DFT results

Task: estimate the r2SCAN+rVV10 result for stannite Cu2HgGeS4 in I-42m, No. 121.
Answer: effective mass of electrons 0.11 m_0